Simulation summary

NaLiPd2F6 [R3]; r²SCAN; magnetization M: 0.00 μB/atom
Rb2SrMnI6 [R-3]; HSE06; theoretical smallest direct gap: 4.39 eV; theoretical fundamental gap including spin–orbit effects: 4.17 eV
MnTiSb2 [P-3m1, #164]; SCAN (remark: doubtful: it includes the strain energy of another functional's geometry); ΔE_f: -0.38 eV atom⁻¹
LiZr6BCl12 [R-3, #148]; r²SCAN+rVV10; magnetization M: 0.00 μB/atom
HfTa2Sb [Cmcm, #63]; r²SCAN+rVV10; crystallographic density D_x: 13.95 g/cm³; energy relative to competing phases: -3 meV per atom; cohesive energy per atom: 6.88 eV atom⁻¹; N(E_F): 0.46 per eV per atom
BaCu2Ge3O9·H2O [Cmcm, #63]; r²SCAN+U; mean net atomic charge of Ba from Bader analysis: 1.69 e; mean net atomic charge of Cu from Bader analysis: 1.23 e; mean net atomic charge of Ge from Bader analysis: 2.50 e; mean net atomic charge of O from Bader analysis: -1.29 e; mean net atomic charge of H from Bader analysis: 0.63 e
La4CrOS6 [Cm, #8]; HSE06; ε_∞: 6.41; refr. index: 2.53; refractive index anisotropy (Δn): 0.044; reflectance in the transparent region below the gap: 0.188; electronic polarizability α_e: 41.0 Å³ per formula unit
KSnAlF6 [P1, #1]; AM05 (remark: doubtful: it includes the strain energy of another functional's geometry); ΔE_f: -2.88 eV atom⁻¹
Na3Sr3GaP4 [P63mc, #186]; r²SCAN+rVV10; mean phonon frequency ⟨ω⟩ for Na atoms: 150 cm^-1; mean phonon frequency ⟨ω⟩ for Sr atoms: 113 cm^-1; mean phonon frequency ⟨ω⟩ for Ga atoms: 166 cm^-1; mean phonon frequency ⟨ω⟩ for P atoms: 217 cm^-1
Sr5As3F [I4/mcm]; r²SCAN and r²SCAN+rVV10; static dielectric constant: 24.0
Ba2Pd3AuSb4 [P-4m2, #115]; r²SCAN+rVV10; real part of the relative permittivity at 633 nm: -2.4; imaginary dielectric function ε_2(633 nm): 9.2
Zr3C2N [P-3m1, #164]; r²SCAN; a-axis resistivity at 300 K: 10 μΩ cm; c-axis resistivity at 300 K: 18 μΩ cm
LaRhCuGaSn [P4/nmm, #129]; r²SCAN; tin 5s occupation number per atom: 1.4; centre of gravity of the occupied Sn 5s states with respect to the Fermi energy: -7.62 eV; tin 5p occupation number per atom: 3.0; centre of gravity of the occupied Sn 5p states with respect to the Fermi energy: -2.49 eV
Ni5Al2 [Cccm, #66]; r²SCAN; perceptual lightness L*: 83; redness (a*): 0.00; CIELAB b*: 6; CIE 1976 a,b chroma: 6
Mg3Ag3AuZn2 [P-62m, #189]; r²SCAN; interband contribution to ε_2 at 3 eV: 9.3; interband contribution to ε_2 at 5 eV: 2.5
RbSmTe2 [R-3m, #166]; r²SCAN+rVV10 (remark: without LO-TO splitting); highest Γ-point phonon frequency: 147 cm^-1
RbCsCaH4 [I4mm, #107]; HISS+SOC; theoretical band-gap energy: 4.66 eV
AgZnPdF6 [C2/c, #15]; r²SCAN; elastic constant C44: 18.9 GPa; elastic constant C55: 14.9 GPa; elastic constant C66: 14.0 GPa; elastic constant C15: -3.1 GPa; elastic constant C25: 8.9 GPa; elastic constant C35: 0.4 GPa
BaHOCl [Pnma], (010) surface, 7.1 Å film; HSE12; E_vac − E_VBM: 6.65 eV
Ba5B4TeO14 [P4/mnc, #128]; r²SCAN; highest polar longitudinal optical phonon frequency: 1446 cm^-1
α-Si3N4 [P31c], Mg on Si's site, site 6c at 0.09 0.83 0.29; HSE06 (remark: further charges may be stable); (-/2-) CTL above the VBM: 1.52 eV; (-/2-) CTL below the CBM: 4.62 eV
MnCu2Zn [P4/mmm, #123], biaxially strained by -1.5% in the (001) plane; PBEsol+DMFT; largest local d moment surviving at long times in the paramagnet: 3.203 μ_B; maximum short-time (τ = 0) d-shell moment: 3.417 μ_B
K4CeAc3O8 [R-3m, #166]; r²SCAN+U; site-resolved magnetic moment (Ce): 0.94 μ_B
wurtzite AlN [P63mc], Be on Al's site next to C on N's site; HSE06; (0/-) CTL above the VBM: 1.76 eV; (0/-) CTL below the CBM: 3.83 eV; (-/2-) CTL above the VBM: 2.90 eV; (-/2-) CTL below the CBM: 2.70 eV
AgCuAl2Te4 [I-4, #82], (102) slab, outermost layer Te, subsurface AgCuAl2Te3 and, on the other side, outermost layer AgCuAl2Te3, subsurface Te; r²SCAN+rVV10; mean E_surf: 0.52 J/m^2; depth of empty surface states below the conduction band minimum: 0.43 eV; directionally averaged mean tensile surface stress f: 0.4 N/m
Ca2CuAl4Ge2 [I4/mmm]; r²SCAN (remark: metallic, and in good metals electrons carry most of the heat); bulk/shear modulus ratio: 1.56; compressional wave velocity: 5.81 km/s; shear-wave speed c_s: 3.41 km/s; Debye-averaged speed of sound: 3.78 km/s; T_Debye: 419 K; minimum lattice thermal conductivity κ_min: 0.97 W/m-K
Tl3Cd2I7 [Pbam, #55]; r²SCAN + spin-orbit coupling; E_g (r2SCAN+SOC): 1.90 eV
BiCuSF2 [Cmcm, #63]; r²SCAN + spin-orbit coupling; σ_aa/τ at zero doping and T = 900 K: 0.00057 ×10¹⁸ per Ω m s; undoped electrical conductivity over relaxation time along the b axis at 900 K: 0.00058 ×10¹⁸ per Ω m s; σ_c/τ (undoped, 900 K): 0.00025 ×10¹⁸ per Ω m s
SbSiTe3 [R-3, #148]; r²SCAN+rVV10; root-mean-square displacement of Sb along one axis at 298 K: 0.143 Å; root-mean-square displacement of Si along one axis at 298 K: 0.128 Å; root-mean-square displacement of Te along one axis at 298 K: 0.135 Å
YAuS2 [R-3m, #166], interstitial Y, in the growth limit that most favours this defect; r²SCAN+rVV10 with HSE06 band edges (remark: further charges may be stable); defect formation energy ΔH_D,q (q = +3, E_F = E_V): 0.15 eV; defect formation energy ΔH_D,q (q = +2, E_F = E_V): 1.10 eV; defect formation energy ΔH_D,q (q = +1, E_F = E_V): 1.85 eV
CaMnAmTiO6 [Pc, #7]; r²SCAN+U; titanium 3d occupation number per atom: 1.9; occupied Ti 3d band centre relative to the VBM: -4.94 eV; oxygen 2p occupation number per atom: 5.0; occupied O 2p band centre relative to the VBM: -4.08 eV
Hf5N4 [I4/m, #87]; mBEEF (remark: doubtful: the k-mesh, or the interpolation on it, may be too coarse); DOS within ~0.2 eV of E_F: 0.411 states/eV per atom